Ba2Al2O5 (Imma); DFT-r2SCAN; volume: 13.6 Å³/atom
CsSrBr3 (Pnma); an estimate of Ce³⁺'s light (r2SCAN+U ΔSCF and a learned potential's force constants, scaled to measurement); estimated energy of Ce³⁺'s 5d-4f emission: 3.47 eV
Nb2ReB2 (P4/mbm); DFT-r2SCAN; net moment: 0.00 μB/atom
ZrPdCuIn (P-43m); DFT-PBEsol (remark: doubtful); energy relative to the F-43m order: 1.526 meV/atom
Li2PtBr6 (P-31m), isolated sheet, thickness of 2 layers; mBEEF; surface electron affinity: 5.23 eV
face-centered cubic Rh, temperature: 300 K; DFT-r2SCAN; median free path (heat carriers): 44 nm; median speed (heat carriers): 2.3 km/s; median lifetime (heat carriers): 15 ps
pyrite-type RuS2 (Pa-3); vdW-DF3-opt2; calculated least direct gap: 0.76 eV; vs lab value: smallest direct gap 1.85 eV
Ca5Sn2P6 (Pbam); DFT-r2SCAN; energy of formation: -1.02 eV/atom
Ba2ZnGe2 (C2/m); DFT-r2SCAN; interband ε2 (0.5 eV): 17; interband ε2 (0.75 eV): 20; interband ε2 (1 eV): 15; interband ε2 (1.25 eV): 14; interband ε2 (1.5 eV): 13; interband ε2 (2 eV): 14
ordered RbI0.375Br0.125Cl0.5 (R-3m); DFT-HSE06; calculated band gap with spin-orbit coupling: 4.68 eV
Ag2FeF5 (Immm); r2SCAN+U; bulk over shear modulus: 3.16; longitudinal sound speed: 4.12 km/s; transverse sound speed: 1.94 km/s; mean sound speed: 2.19 km/s; Debye temperature: 272 K; minimum lattice thermal conductivity: 0.78 W/(m K)
Hf4Pd15Au (P4/mmm); DFT-r2SCAN; states at Fermi level with spin-orbit coupling: 0.21 per eV per atom
schafarzikite-type ZnSb2O4; an optimally tuned hybrid (PBE-based, with a spin-orbit correction); calculated excess of the least direct gap over the band gap, by the optimally tuned hybrid: 0.03 eV
ordered SnTe0.8S0.2 (I4/mmm); r2SCAN+rVV10; reflectance (450 nm): 68 %; reflectance (550 nm): 71 %; reflectance (633 nm): 72 %; reflectance (650 nm): 71 %
VPdGe2 (P21/m); DFT-r2SCAN; bulk modulus: 121 GPa
ordered Zr0.5Ti0.5 (Pmma); DFT-PBEsol; density: 5.90 g/cm³; energy above competing phases: 41 meV/atom; states at Fermi level: 1.04 per eV per atom
Ba3Sr2Si2N6 (C2/c); DFT-r2SCAN; bulk over shear modulus: 2.37; longitudinal sound speed: 4.99 km/s; transverse sound speed: 2.59 km/s; mean sound speed: 2.90 km/s; Debye temperature: 329 K; minimum lattice thermal conductivity: 0.82 W/(m K)
C14H32B2CoO18 (P-1); r2SCAN+rVV10; energy of formation: -0.82 eV/atom
Ba3La4O9 (R3); DFT-PBEsol; mean electron mass: 0.57 m_e
ordered CuGa0.5Al0.5Se2 (I-4); DFT-r2SCAN; largest longitudinal e: 0.04 C/m²; largest longitudinal d: 0.5 pC/N; largest shear d: 1.0 pC/N; size of hydrostatic d: 0.0 pC/N; largest longitudinal g: 5.7 mV m/N; largest thickness coupling k2: 0.0 %
La2AgP2O (C2/m), interstitial H (H_i); r2SCAN with HSE06 band edges; transition level above valence band (+1/-1): 0.25 eV; transition level below conduction band (+1/-1): 0.33 eV
Co5Ni4Pt4 (I4/m); DFT-r2SCAN (remark: metallic, and in good metals electrons carry most of the heat); bulk over shear modulus: 2.41; longitudinal sound speed: 5.08 km/s; transverse sound speed: 2.63 km/s; mean sound speed: 2.94 km/s; Debye temperature: 379 K; minimum lattice thermal conductivity: 1.1 W/(m K)
BaPdSnBi (Cmcm); r2SCAN+rVV10; mean Bader charge (Ba): 1.26 e; mean Bader charge (Pd): -0.86 e; mean Bader charge (Sn): 0.17 e; mean Bader charge (Bi): -0.58 e
rhombohedral GeSe (R3m); HSE06 with spin-orbit coupling where it matters, averaged at 300 K; mean hole mass in HSE06: 0.25 mₑ